DFT results

We ran LDA on NaAg<sub>2</sub> (space group Fd-3m, no. 227) and found that its volume of the conventional unit cell is 459.8 Å³ and its number of formula units Z is 8.